ZnCdAl₂I₈ (zinc cadmium aluminum iodide) (P1, No. 1) by rVV10 -> lowest optical phonon at the zone centre (negative if imaginary) 25.49 cm⁻¹